PtIn4 (space group Im-3m) was studied in PET-OMat-S (machine-learned potential), where its cell volume V (Z = 2) equals 263.6 Å³.
Within HSEsol, Cd3Au4Hf2 (space group P-3m1, no. 164) is found to have a cell volume V of 167.5 Å³ and a number of atoms in the cell of 9.
Within LDA+U, BiGa2Co4Nb4Sb (space group I-4, no. 82) is found to have a cell volume V of 378.0 Å³ and a number of atoms in the cell of 24.
UOIBr2 (space group C2/m, no. 12) was studied in r2SCAN+rVV10, where its cell volume V (20 atoms) equals 608.6 Å³.
Ca3Ba3Li8Si4N12 (space group P2, no. 3) was studied in r2SCAN+rVV10, where its cell volume V equals 363.9 Å³ and its number of formula units Z equals 1.
Within DFT (PBE), IrMo3 (space group Pmm2, no. 25) is found to have a cell volume V (Z = 1) of 61.90 Å³.
Zr2AsPTeSe (space group Cm) was studied in MACE-MPA-0 (machine-learned potential), where its cell volume V equals 257.0 Å³ and its number of formula units Z equals 2.
CuCoP (space group P4/nmm, no. 129) was studied in r2SCAN meta-GGA, where its cell volume V equals 68.06 Å³, its number of formula units Z equals 2 and its volume per atom equals 11.34 Å³.
Within r2SCAN meta-GGA, InNi6Sb (space group I4/mmm, no. 139) is found to have a cell volume V of 403.5 Å³ and a number of formula units Z of 4.
Within MACE-MPA-0 (machine-learned potential), In2MgSiO6 (space group I4/m, no. 87) is found to have a cell volume V (Z = 2) of 209.4 Å³ and a volume per atom of 10.47 Å³.
Sn2In (space group C2/m, no. 12) was studied in DFT-LDA, where its cell volume V (Z = 2) equals 153.9 Å³.
Within r2SCAN meta-GGA, MoPb2O5 (space group C2/m, no. 12) is found to have a cell volume V of 559.7 Å³ and a number of atoms in the cell of 32.
Within r2SCAN meta-GGA, Y2InO (space group R-3m) is found to have a cell volume V (hexagonal axes, Z = 3) of 247.5 Å³.
Ga2In3AsSb4 (space group Imm2, no. 44) was studied in PET-MAD-S 1.6 (machine-learned potential), where its cell volume V equals 622.9 Å³ and its number of formula units Z equals 2.
Hf2Si2TeSe (space group P4mm, no. 99) was studied in r2SCAN-L, where its cell volume V equals 125.0 Å³ and its number of formula units Z equals 1.
ZnMg3O4 (space group P4/mmm, no. 123) was studied in SevenNet-l3i5 (machine-learned potential), where its cell volume V equals 78.34 Å³, its number of atoms in the cell equals 8 and its volume per atom equals 9.793 Å³.